Calculations on Ti5VIr2 (P-4m2) with DFT-r2SCAN yield a V-projected spin moment magnitude from a calculation with spin-orbit coupling of 0.71 μB.
Calculations on Fr4USe4 (I-42m) with r2SCAN+rVV10 yield a U-projected spin moment magnitude from a calculation with spin-orbit coupling of 1.73 μB and a total spin mag. moment incl. SO coupling of 1.92 μB per formula unit.
With DFT-r2SCAN, we obtain for monoclinic K3Ca2IrO6 (C2/m, No. 12) an Ir-projected spin moment magnitude from a calculation with spin-orbit coupling of 0.78 μB.
With r2SCAN+rVV10, we obtain for orthorhombic MnSAt (Pmmn, No. 59) a Mn-projected spin moment magnitude from a calculation with spin-orbit coupling of 3.83 μB.
With DFT-r2SCAN, we obtain for tetragonal Mg4VPt15 (P4/mmm, No. 123) a V-projected spin moment magnitude from a calculation with spin-orbit coupling of 1.07 μB.
Calculations on trigonal TlInPaBr6 (P-31c, No. 163) with r2SCAN+rVV10 yield a Pa-projected spin moment magnitude from a calculation with spin-orbit coupling of 0.90 μB and a total spin mag. moment incl. SO coupling of 0.93 μB per formula unit.
With r2SCAN+U, we obtain for monoclinic Ra2SrNpO6 (P2_1/c, No. 14) a Np-projected spin moment magnitude from a calculation with spin-orbit coupling of 0.98 μB.
With DFT-r2SCAN, we obtain for cubic MnFeCoSb (F-43m, No. 216) a Mn-projected spin moment magnitude from a calculation with spin-orbit coupling of 3.30 μB, a Fe-projected spin moment magnitude from a calculation with spin-orbit coupling of 0.90 μB, a Co-projected spin moment magnitude from a calculation with spin-orbit coupling of 1.06 μB and a total spin mag. moment incl. SO coupling of 5.04 μB per formula unit.
Calculations on orthorhombic USe2Br (Cmcm, No. 63) with r2SCAN+rVV10 yield a U-projected spin moment magnitude from a calculation with spin-orbit coupling of 1.35 μB and a Se-projected spin moment magnitude from a calculation with spin-orbit coupling of 0.15 μB.
With DFT-r2SCAN, we obtain for triclinic Fr3CuF6 (P-1, No. 2) a Cu-projected spin moment magnitude from a calculation with spin-orbit coupling of 1.20 μB.
With DFT-r2SCAN, we obtain for tetragonal TiNiPtGa (I-4m2, No. 119) a Ti-projected spin moment magnitude from a calculation with spin-orbit coupling of 0.23 μB, a Ni-projected spin moment magnitude from a calculation with spin-orbit coupling of 0.62 μB and a total spin mag. moment incl. SO coupling of 1.01 μB per formula unit.
With DFT-r2SCAN, we obtain for tetragonal Ti2CrNiIr2Al2 (P-4m2, No. 115) a Ti-projected spin moment magnitude from a calculation with spin-orbit coupling of 0.28 μB, a Cr-projected spin moment magnitude from a calculation with spin-orbit coupling of 2.17 μB, a Ni-projected spin moment magnitude from a calculation with spin-orbit coupling of 0.61 μB and a total spin mag. moment incl. SO coupling of 0.94 μB per formula unit.
Calculations on trigonal Ce2PICl (P3m1, No. 156) with r2SCAN+rVV10 yield a Ce-projected spin moment magnitude from a calculation with spin-orbit coupling of 0.98 μB.
With r2SCAN+U, we obtain for monoclinic MnAlTeO6 (C2/c, No. 15) a Mn-projected spin moment magnitude from a calculation with spin-orbit coupling of 3.46 μB and a total spin mag. moment incl. SO coupling of 4.00 μB per formula unit.
With r2SCAN+U, we obtain for orthorhombic BiCu2O2(AsO4) (Pnma, No. 62) a Cu-projected spin moment magnitude from a calculation with spin-orbit coupling of 0.69 μB.
With r2SCAN+U, we obtain for tetragonal GaSnMoO6 (P4_2nm, No. 102) a Mo-projected spin moment magnitude from a calculation with spin-orbit coupling of 0.57 μB.